Task: estimate the r2SCAN result for Sc2Zr4Al3N3 (space group #15).
Answer: plasma frequency ωp 3.12 eV, vF,rms 4.58 ×10⁵ m/s, ρλ 24.4 ×10⁻¹⁶ Ω m², ħω_p,min 2.07 eV, largest principal plasma frequency 3.54 eV and ρ0λ along the best axis 19.5 ×10⁻¹⁶ Ω m²

Task: estimate the HSE06 + spin-orbit coupling result for CB electrons in ordered In0.25Al0.75Sb (space group #215).
Answer: thermopower at 900 K for a doping level of 1e+18 cm⁻³ -608 uV/K, thermopower at 900 K for a doping level of 1e+19 cm⁻³ -415 uV/K, thermopower at 900 K for a doping level of 1e+20 cm⁻³ -252 uV/K and thermopower at 900 K for a doping level of 1e+21 cm⁻³ -135 uV/K

Q: What does HSE06 give for WC-type zirconium monosulfide (+2% (10-10) biaxial strain)?
A: The calculated E_gap is 0.00 eV.
Experimentally, unstrained ZrS (NaCl type, Fm-3m) has a band gap of 0 eV (a metal, no gap).

Q: What does r2SCAN give for Hf2TaAlB8 (space group P6/mmm)?
A: The lightness in the CIE L*a*b* color space is 78, the colour parameter a* is 0.00, the yellowness (b*) is 1 and the C*ab is 1.

Task: estimate the r2SCAN result for Li2GdIO6 (space group #148).
Answer: ΘCW -0.53 K

Task: estimate the r²SCAN+rVV10 result for a (100)-oriented Ba2YInSe5 surface (space group #36) (top layer half a plane of Ba2YInSe5, then Ba2YInSe5).
Answer: surface energy γ 0.84 J m⁻²

Task: estimate the r2SCAN result for the point defect Mg_In in Yb2Pd2In (space group #127) (1 out of 6).
Answer: length of lattice vector a 7.488 angstrom, cell length c 3.884 angstrom, average nearest-neighbor distance at the 4-coordinate dopant site 2.892 angstrom and lattice volume change on a per-atom basis 0.103 %

Q: What does r2SCAN give for Sc2CrC3 (space group #55)?
A: The Curie temp. is 162 K, the molecular-field ordering temperature is 309 K, the ΘCW is 309 K and the width of the magnon spectrum is 393 meV.

Task: estimate the r²SCAN+rVV10 result for Cu2GaCl6 (space group P-1).
Answer: energy separation to the next valence band of the same spin 0.14 eV

Task: estimate the r2SCAN result for V6O13 (hexavanadium tridecaoxide) (space group #12).
Answer: Curie temp. 207 K, molecular-field ordering temperature 747 K and ΘCW 479 K

Q: What does r2SCAN give for Ba2MgPt2In3 (space group #8)?
A: The R at λ = 450 nm is 49 %, the R at λ = 550 nm is 47 %, the R at λ = 633 nm is 50 % and the R at λ = 650 nm is 51 %.

Task: estimate the r²SCAN+rVV10 result for KLiSbBr6 (space group #149).
Answer: n-type DOS effective mass 1.7 m0, NC (300 K) 5.5e+19 cm^-3, energy of the next same-spin conduction band above the lowest conduction band 3.27 eV, effective mass of holes 17 m0, hole density-of-states effective mass 17 m0 and 300 K effective density of valence-band states NV 1.7e+21 cm^-3

Task: estimate the DD-RSH-CAM result for the point defect O_i in rocksalt barium oxide (space group #225) (remark: further charges may be stable).
Answer: ε(0/2-) − Ev 3.19 eV and Ec − ε(0/2-) 1.39 eV

Task: estimate the r2SCAN result for La5Rh2In2 (space group #64).
Answer: electron occupation of the 5d subshell per lanthanum atom 2.1, DOS-weighted average of E − EF over occupied La 5d states -1.76 eV, electron occupation of the 4f subshell per lanthanum atom 0.2, DOS-weighted average of E − EF over occupied La 4f states -1.60 eV, electron occupation of the 4d subshell per rhodium atom 8.3 and DOS-weighted average of E − EF over occupied Rh 4d states -2.51 eV

Task: estimate the r²SCAN+rVV10 result for amorphous In43Ga37Al13Zn7 oxide (remark: a learned potential made the glass).
Answer: mass density ρm 5.81 g cm⁻³

Task: estimate the SevenNet-l3i5 (machine-learned potential) result for Sc3S2 (space group #166) (+1.2% uniaxial strain parallel to [0001]).
Answer: mean atomic volume 19.4 A^3/atom

Q: What does r2SCAN give for a (001)-oriented Ir2Rh surface (space group #141) (5.7 Å slab)?
A: The near-Fermi-level density of states (DOS, window half-width ≈ 0.2 eV) is 1.377 states/eV per atom.

Task: estimate the TM result for ordered Mg0.75Hg0.25Se0.5Te0.5 (space group #160).
Answer: formation energy per atom -0.81 eV per atom

Q: What does r2SCAN give for HfAuAl (space group #216) (absolute temperature 600 K)?
A: The frequency at which the normalised accumulated lattice thermal conductivity for 100 nm crystallites reaches 50% is 70 cm-1 and the frequency at which the normalised accumulated lattice thermal conductivity for 100 nm crystallites reaches 90% is 120 cm-1.

Task: estimate the r²SCAN+rVV10 result for amorphous Si0.45C0.55:H (20 at.% H, density 2.317 g/cm³) (remark: a learned potential made the glass).
Answer: elastic modulus 186.899 GPa, average bond distance 1.897 angstrom, formation energy per atom 0.111 eV per atom and pressure -5.735 GPa

Q: What does MACE-MPA-0 (machine-learned potential) give for the neutral point defect v_Co (next to 1 Co, 2 Fe, 7 Ni and 2 Pd) in Fe3Co3PdNi9 (space group #6) (32-atom cell, chemical potentials of the pure elements)?
A: The ΔEf is 1.13 eV.

Task: estimate the r²SCAN+U+rVV10 result for Cs2VBr2Cl4 (space group #139).
Answer: electron eff. mass (ab plane) 3.1 m0 and electron effective mass me* along the c direction 5.4 m0

Task: estimate the r2SCAN result for SrAu5Si2 (space group #71).
Answer: ħω_p (intraband, unscreened) 4.94 eV, minimum principal-axis bare plasma energy ħω_p,min 4.78 eV, lowest plasmon frequency 11.94 eV, plasmonic figure of merit −ε′/ε″ at 633 nm 0.32, solar absorptance of an opaque sample 39 % and visible light transmission (VLT) through a 10 nm film 31 %

Task: estimate the r²SCAN and r²SCAN+rVV10 result for CuC4ONH7Cl (space group #12).
Answer: static dielectric constant 3.4